DFT results

1. SrY$_{2}$In$_{2}$ (space group P4/mbm, tetragonal): r2SCAN In-site V$_{zz}$ -15.7 ×10²¹ V/m², In-site field-gradient asymmetry parameter 0.49, unsigned quadrupole coupling constant (QCC) of In 294 MHz, position of the highest-frequency peak in the indium NQR spectrum 48.0 MHz
2. LaInGe$_{2}$ (space group P4$_{2}$mc, tetragonal): r2SCAN La-site V$_{zz}$ -2.90 ×10²¹ V/m², La-site field-gradient asymmetry parameter 0.74, unsigned quadrupole coupling constant (QCC) of La 14.4 MHz, position of the highest-frequency peak in the lanthanum NQR spectrum 2.91 MHz, In-site V$_{zz}$ -10.6 ×10²¹ V/m², In-site field-gradient asymmetry parameter 0.38
3. Sr$_{2}$NiPt$_{4}$Si$_{3}$ (space group P$\bar{4}$m2, tetragonal): r2SCAN Sr-site V$_{zz}$ 1.55 ×10²¹ V/m², Sr-site field-gradient asymmetry parameter 0.42, unsigned quadrupole coupling constant (QCC) of Sr 11.4 MHz, position of the highest-frequency peak in the strontium NQR spectrum 1.87 MHz, Ni-site V$_{zz}$ -3.23 ×10²¹ V/m², Ni-site field-gradient asymmetry parameter 0.53
4. TlZnGaO4 (space group R3m): r2SCAN Tl-site V$_{zz}$ 11.5 ×10²¹ V/m², Tl-site field-gradient asymmetry parameter 0.00, Zn-site V$_{zz}$ -0.141 ×10²¹ V/m², Zn-site field-gradient asymmetry parameter 0.00, unsigned quadrupole coupling constant (QCC) of Zn 0.417 MHz, position of the highest-frequency peak in the zinc NQR spectrum 0.125 MHz
5. ZrAgZnIn (space group Pmmm, orthorhombic): r2SCAN Zn-site V$_{zz}$ 4.28 ×10²¹ V/m², Zn-site field-gradient asymmetry parameter 0.34, unsigned quadrupole coupling constant (QCC) of Zn 12.6 MHz, position of the highest-frequency peak in the zinc NQR spectrum 3.70 MHz, In-site V$_{zz}$ 15.4 ×10²¹ V/m², In-site field-gradient asymmetry parameter 0.10
6. Ba$_{4}$BiAsO (space group Cmcm, orthorhombic): r2SCAN+rVV10 Bi-site V$_{zz}$ -12.7 ×10²¹ V/m², Bi-site field-gradient asymmetry parameter 0.80, unsigned quadrupole coupling constant (QCC) of Bi 129 MHz, position of the highest-frequency peak in the bismuth NQR spectrum 20.4 MHz, As-site V$_{zz}$ -4.78 ×10²¹ V/m², As-site field-gradient asymmetry parameter 0.86
7. Y$_{4}$Au$_{3}$Ge (space group Pmm2, orthorhombic): r2SCAN Ge-site V$_{zz}$ -4.41 ×10²¹ V/m², Ge-site field-gradient asymmetry parameter 0.12, unsigned quadrupole coupling constant (QCC) of Ge 20.9 MHz, position of the highest-frequency peak in the germanium NQR spectrum 3.48 MHz
8. Ca$_{2}$Pd$_{5}$Bi (space group I4mm, tetragonal): r2SCAN Ca-site V$_{zz}$ -1.12 ×10²¹ V/m², Ca-site field-gradient asymmetry parameter 0.34, unsigned quadrupole coupling constant (QCC) of Ca 1.11 MHz, position of the highest-frequency peak in the calcium NQR spectrum 0.234 MHz, Bi-site V$_{zz}$ 29.5 ×10²¹ V/m², Bi-site field-gradient asymmetry parameter 0.00